Calculations on BeCu<sub>2</sub>SiTe<sub>4</sub> in I-4, tetragonal with r²SCAN+rVV10 yield a V/N of 25 A^3/atom.